DFT results

r2SCAN predicts that Sc3NiPt2 (space group P-3m1) has an elastic constant (C11) of 203 GPa, an elastic constant (C12) of 111 GPa, an elastic constant (C13) of 103 GPa, an elastic constant (C33) of 205 GPa, an elastic constant (C44) of 40.6 GPa and an elastic constant (C14) of -9.8 GPa.
r2SCAN+U predicts that SrNi2(PO4)2 (space group No. 2) has an elastic constant (C11) of 212 GPa, an elastic constant (C12) of 67.1 GPa, an elastic constant (C13) of 64.1 GPa, an elastic constant (C22) of 96.9 GPa, an elastic constant (C23) of 67.6 GPa and an elastic constant (C33) of 160 GPa.
r2SCAN gives SrSiN2 (space group No. 14) an elastic constant (C46) of -0.9 GPa.
r2SCAN gives the Fe-Al compound FeAl2 (space group No. 62) an elastic constant (C11) of 226 GPa, an elastic constant (C12) of 106 GPa, an elastic constant (C13) of 19.5 GPa, an elastic constant (C22) of 231 GPa, an elastic constant (C23) of 31.0 GPa and an elastic constant (C33) of 260 GPa.
r2SCAN+rVV10 gives (NH4)4(HTeOF3)(HTeSO5F3)(SO4) (space group No. 1) an elastic constant (C45) of 0.3 GPa, an elastic constant (C46) of -0.4 GPa and an elastic constant (C56) of -0.3 GPa.
r2SCAN+U+rVV10 predicts that Fe3(O2)4(PO4)2 (space group P-1) has an elastic constant (C24) of 6.0 GPa, an elastic constant (C25) of -1.2 GPa, an elastic constant (C26) of 22.6 GPa, an elastic constant (C34) of 5.5 GPa, an elastic constant (C35) of 2.1 GPa and an elastic constant (C36) of 1.8 GPa.
r2SCAN predicts that Ni21Sn2P6 (space group Fm-3m) has an elastic constant (C11) of 286 GPa, an elastic constant (C12) of 163 GPa and an elastic constant (C44) of 61.5 GPa.
r2SCAN+U gives Ag6NiF8 (silver nickel fluoride) (space group No. 148) an elastic constant (C15) of 3.8 GPa.